Computed values

Zr2TiPd4As4 [Pm], electrons | HSE06 + spin-orbit coupling | Seebeck coefficient at 600 K and a carrier concentration of 1e+18 cm⁻³ -4 uV/K | Seebeck coefficient at 600 K and a carrier concentration of 1e+19 cm⁻³ -4 uV/K | Seebeck coefficient at 600 K and a carrier concentration of 1e+20 cm⁻³ -6 uV/K | Seebeck coefficient at 600 K and a carrier concentration of 1e+21 cm⁻³ -24 uV/K
Ag$_2$TeS [#36], hole transport | HSE06 + spin-orbit coupling | Seebeck coefficient at 600 K and a carrier concentration of 1e+18 cm⁻³ -46 uV/K | Seebeck coefficient at 600 K and a carrier concentration of 1e+19 cm⁻³ -38 uV/K | Seebeck coefficient at 600 K and a carrier concentration of 1e+20 cm⁻³ 36 uV/K | Seebeck coefficient at 600 K and a carrier concentration of 1e+21 cm⁻³ 33 uV/K